First-principles data

According to r²SCAN+rVV10, C12H15ClN2O2S [P-1] has an energy above the ground-state hull of 194 meV per atom, a cohesive energy Ec of 4.68 eV per atom and a density of 1.54 g/cm3.
According to SevenNet-l3i5 (machine-learned potential), SrLaAg2Sn2 [P-3m1] has a lowest optical phonon frequency at Γ (imaginary shown as negative) of 31.46 1/cm.